DFT results

Crystal	Space group	System	Functional	Remark	Computed bandgap [eV]	lab value
trigonal Cu1 In1 P2 Se6	P-31c	-	HSE06+D3	-	1.37	-
monoclinic Cu2 S3 Si1 Te1 Zn1	Cm	-	HSE06 hybrid DFT	-	1.85	-
monoclinic Ca1 Cl1 I1	C2/m	at 1.5 GPa	PBEsol+D3	-	3.94	-
BaCr2(SeO3)4	P-1	-	HSE06 hybrid DFT	-	4.51	-
rhombohedral Ge1 Mg1 Pb3 Te5	R3m	-	HSE06 hybrid DFT	-	0.97	-
B8 MgTe	-	-1.5% biaxial strain in the (11-20) plane	r2SCAN meta-GGA	-	1.34	unstrained MgTe (phase not stated): band gap 3.49 eV
brown phase BaNd2CuO5	-	-	HSE06 hybrid DFT	4f levels left out	3.59	-
monoclinic O9 V3 Zr1	Cc	-	r2SCAN+U	-	0.60	-
monoclinic Ca8 Cs1 Ga9 O42 Si6 Ta2 W1	C2	-	r2SCANh	-	4.59	-
LaVN3	P21/c	-	HSE06 hybrid DFT	-	1.60	-
trigonal Co6 Ge4 Pd1	P3m1	-	PBEsol+SOC	-	0.00	-
monoclinic Ba2 Cs3 Np1 O6	C2/m	-	HSE06 hybrid DFT	-	2.72	-
ferberite (FeWO4)	P2/c	(001) facet, 7.4 Å film	BEEF-vdW	doubtful: the gap is so narrow that the bands may be crossed or inverted	0.03	-
hexagonal N2 Te1 Zr2	P6_3/mmc	-	HSE06 hybrid DFT	-	0.00	-
monoclinic Bi2 K3 Nd1 Se6	C2/m	-	HSE06 hybrid DFT	4f levels left out	2.61	-
cubic Ag1 Ba2 H6 Na1	Fm-3m	-	r2SCAN meta-GGA	-	1.41	-
orthorhombic Ge5 Si3	Pmm2	-	SCAN	-	0.51	-
tetragonal Cl8 Cs1 F4 K3	I4/mmm	-	HSE06 hybrid DFT	-	4.23	-
triclinic Ba5 Hf2 N6	P-1	-	HSE06 hybrid DFT	-	2.40	-
tetragonal C1 N3 Ta1 Ti3	P4mm	-	HSE06 hybrid DFT	-	0.00	-
K2SeS	P63mc	-	HSE06 hybrid DFT	-	2.29	-
tetragonal Au1 C2 Rb1	P4/mmm	-	PBEsol+D3	-	1.90	-
rhombohedral Hf1 Li3 Pa3 Se8	R-3m	-	HSE06 hybrid DFT	-	0.26	-
tetragonal Al1 Ca2 Rh3 Si4	P-4m2	-	r2SCAN meta-GGA	-	0.00	-
rhombohedral O12 P3 Sb1 Ti1 Zn1	R3c	-	HSE06 hybrid DFT	-	2.36	-
monoclinic Pb5 Se6 Sn1	C2/m	-	LC-ωPBE	-	4.30	-
tetragonal Cd2 Ni2 Pt2 Ti1 Zr1	P-4m2	1 + 1 superlattice	AM05	-	0.00	-
KSiBO4	P31c	-	HSE06 hybrid DFT	-	7.31	-
tetragonal Cu1 In2 P1 Se2	I-4m2	at 2 GPa	SCAN+rVV10	-	0.17	-
V2Al3	-	(100) film, about 9 Å thick ({310} on the underlying cubic axes)	MS0	-	0.00	-
monoclinic Hf2 Mn3 Si1	C2/m	-	r2SCAN meta-GGA	-	0.00	-
triclinic Mn1 Rh1 Se4	P-1	-	HSE06 hybrid DFT	-	0.00	-